Calculations on Ba3Rh2WO9 [P63/mmc] with DFT (r2SCAN) yield an average Ba Bader charge of 1.62 e, an average Rh Bader charge of 1.35 e, an average W Bader charge of 3.05 e and an average O Bader charge of -1.18 e.